Computed values

CaPd3In2 [No. 194] by r2SCAN → E above hull 0.0 meV atom⁻¹, E_coh 3.90 eV per atom, electronic DOS g(E_F) 0.39 per eV per atom, Sommerfeld constant without mass enhancement 5.52 mJ/(mol K²), D_calc 8.41 g/cm³
Zn3BeS4 [No. 121] by r²SCAN, harmonic, at constant volume → C_V(298 K) from r2SCAN harmonic phonons 172.0 J/(mol K)
PdNiSn4 [No. 123] by PBEsol+DMFT → Sommerfeld coefficient 7.308 mJ/(mol K²)
BaV(PO4)2 [No. 12] by r²SCAN+U → isochoric heat capacity C_V at T = 50 K 35 J/(mol K), isochoric heat capacity C_V at T = 100 K 84 J/(mol K), isochoric heat capacity C_V at T = 200 K 155 J/(mol K), isochoric heat capacity C_V at T = 298 K 198 J/(mol K), isochoric heat capacity C_V at T = 600 K 260 J/(mol K), isochoric heat capacity C_V at T = 1000 K 283 J/(mol K)
CoAl3 [No. 164] by PBEsol+DMFT → Sommerfeld coefficient 10.832 mJ/(mol K²)
PbFCl-type PrOCl [P4/nmm] by r2SCAN → isochoric heat capacity C_V at T = 50 K 16.5 J/(mol K), isochoric heat capacity C_V at T = 100 K 37.8 J/(mol K), isochoric heat capacity C_V at T = 200 K 57.6 J/(mol K), isochoric heat capacity C_V at T = 298 K 65.7 J/(mol K), isochoric heat capacity C_V at T = 600 K 72.3 J/(mol K), isochoric heat capacity C_V at T = 1000 K 73.8 J/(mol K)
La2TaS6 [No. 14] by r2SCAN → E above hull 78 meV atom⁻¹, E_coh 5.48 eV per atom, electronic DOS g(E_F) 0.48 per eV per atom, Sommerfeld constant without mass enhancement 10.17 mJ/(mol K²), D_calc 5.13 g/cm³, formation energy with SOC -1.756 eV per atom
Y3AgGa [Cmcm] by r2SCAN → E above hull 56 meV atom⁻¹, E_coh 4.02 eV per atom, electronic DOS g(E_F) 0.63 per eV per atom, Sommerfeld constant without mass enhancement 7.40 mJ/(mol K²), D_calc 5.77 g/cm³
Zr3Fe [No. 12] by r2SCAN → isochoric heat capacity C_V at T = 50 K 34.4 J/(mol K), isochoric heat capacity C_V at T = 100 K 71.6 J/(mol K), isochoric heat capacity C_V at T = 200 K 91.2 J/(mol K), isochoric heat capacity C_V at T = 298 K 96.0 J/(mol K), isochoric heat capacity C_V at T = 600 K 98.8 J/(mol K), isochoric heat capacity C_V at T = 1000 K 99.6 J/(mol K)
Ca5Sb3 [No. 193] by r²SCAN+rVV10 → vibrational entropy S_vib at T = 50 K 40.8 J/(mol K), vibrational entropy S_vib at T = 100 K 120.0 J/(mol K), vibrational entropy S_vib at T = 200 K 236.0 J/(mol K), vibrational entropy S_vib at T = 298 K 311.2 J/(mol K), vibrational entropy S_vib at T = 600 K 448.0 J/(mol K), vibrational entropy S_vib at T = 1000 K 548.8 J/(mol K)
Y2MgCu2 [No. 127] by r2SCAN → vibrational entropy S_vib at T = 50 K 23.5 J/(mol K), vibrational entropy S_vib at T = 100 K 72.5 J/(mol K), vibrational entropy S_vib at T = 200 K 145.5 J/(mol K), vibrational entropy S_vib at T = 298 K 192.5 J/(mol K), vibrational entropy S_vib at T = 600 K 277.5 J/(mol K), vibrational entropy S_vib at T = 1000 K 341.0 J/(mol K)
bcc niobium (Nb), under biaxial strain of -2% in the (001) plane by PBEsol+DMFT → Sommerfeld coefficient 3.885 mJ/(mol K²); vs lab value: unstrained Nb (bcc, Im-3m): Sommerfeld coefficient 7.66 mJ/(mol K²)